We ran MS2 on Ti2MoPd (Fm-3m) and found that its cell volume V (Z = 4) is 244.6 Å³. We ran rVV10 on cubic Li3Sb and found that its conventional cell volume (16 atoms) is 284.1 Å³ and its volume per atom is 17.76 Å³. We ran r²SCAN on ZnCdKF6 (P312) and found that its cell volume (9 atoms) is 149.1 Å³. We ran r²SCAN+rVV10 on AuSrAs (P6_3/mmc) and found that its volume of the unit cell is 145.9 Å³ and its number of formula units Z is 2.